DFT results

formula, symmetry, functional, result
Hf1 Na3 O5 W1, "C2/m, #12", r2SCAN+U, density 7.07 g/cm³; energy above competing phases 123 meV/atom
Ca3 Li2 Pr3 Zn4, "P4/mmm, #123", r2SCAN meta-GGA, density 4.18 g/cm³; energy above competing phases 18 meV/atom; states at Fermi level 0.67 per eV per atom
Ag1 Br3 Cl1 Cs1 Cu1 Tl1, "P1, #1", r2SCAN meta-GGA, density 4.685 g/cm³; mean distance to the nearest neighbour 2.589 Å; lattice constant a 6.879 Å; lattice constant b 6.979 Å; lattice constant c 7.097 Å; mean distance from Cu to its 2 nearest neighbours 2.178 Å
PbSn3O8, P2/m, r2SCAN meta-GGA, density 7.61 g/cm³; energy above competing phases 12 meV/atom; cohesive energy 4.57 eV/atom